Calculations on zinc-blende CuBr with PBEsol, with HSE06's band energies yield a momentum relaxation time τm for holes of 18 fs, a full-matrix-element hole mobility along the axis where it is largest of 28 cm² V⁻¹ s⁻¹, a magnitude of the Seebeck coefficient at a hole concentration of 10¹⁸ cm⁻³ in that model of 550 uV/K, a m*_DOS,h (HSE06 bands) of 1.70 m_0, a product of the electron mobility and the 3/2 power of the relative DOS effective mass of 25 cm² V⁻¹ s⁻¹ and a p-type weighted mobility μp(md*/m0)^(3/2) of 61 cm² V⁻¹ s⁻¹.